DFT results

Crystal & Space group & System & Method & Remark & Result \\
\hline
BAs(001) with a Lu$_{3}$Si$_{5}$ overlayer & - & - & r2SCAN & - & interfacial energy γ 0.28 J m⁻² \\
Y$_{4}$Pd$_{12}$Al & Im$\bar{3}$m, No. 229 & - & r2SCAN & - & intensity reflection coefficient at 450 nm 56 %; intensity reflection coefficient at 550 nm 57 %; intensity reflection coefficient at 633 nm 55 %; intensity reflection coefficient at 650 nm 54 % \\
Ca$_{2}$CuN$_{2}$ & I4/mmm, No. 139 & double counting: following, bands: r2scan, kelvin: 600 & r2SCAN+DMFT at 600 K & with mostly assumed scattering & electronic contribution to the thermal conductivity of the paramagnetic phase at 600 K (DMFT) 14.3 W/m·K \\
Li3Sc3USe8 & R-3m & - & r2SCAN & - & separation of the two highest valence bands in the VBM spin channel 0.50 eV \\
Ag₂RuCl₆ & P1̄, triclinic & - & r2SCAN+rVV10 shifted to the HSE06 gap & - & refractive index for 589 nm light polarised at an angle of 52° to the a-axis 2.33; refractive index at 589 nm nearly normal to the ac plane 2.63; refractive index at 589 nm at 26° to the c axis 3.91 \\
Ni$_{2}$Pd$_{3}$Cu$_{3}$ & P4mm, No. 99 & - & r2SCAN & - & ΔE$_{f}$ -0.04 eV atom⁻¹ \\
Zr2Fe3Ir & R-3m & - & r2SCAN & - & μ_Zr -0.49 μ_B; μ_Fe 2.73 μ_B; μ_Ir 0.40 μ_B \\
HfZrTiS6 & Cm & -1.2% uniaxial strain along [010] & rVV10 & - & strain energy E$_{s}$ 1.295 meV per atom; tension-positive uniaxial stress -1.593 GPa \\
Ga2Te5 & I4/m & +2% uniaxial strain along [100] & r2SCAN & doubtful & directionally averaged hole effective mass (harmonic mean) 0.431 m₀ \\
CsRbHOBr & P1 & on the lattice of CsRbHOCl & HSE06+BSE & - & binding energy E$_{b}$ of the lowest-energy direct exciton 0.741 eV; energy of the lowest optically active exciton 4.142 eV; BSE refractive index at 589 nm 1.775 \\
In6P3Sb2As & C2/m & - & HSE06 & - & calculated bandgap 0.00 eV \\
Ag$_{3}$ZnSn & P2$_{1}$/m, No. 11 & - & r2SCAN & - & principal EFG component V$_{zz}$ at the Zn site 4.84 ×10²¹ V/m²; zinc electric field gradient (EFG) asymmetry parameter 0.02; modulus of the zinc nuclear quadrupole coupling e²Qq/h 14.3 MHz; highest ν$_{NQR}$(Zn) 4.28 MHz; principal EFG component V$_{zz}$ at the Sn site -7.21 ×10²¹ V/m²; tin electric field gradient (EFG) asymmetry parameter 0.27 \\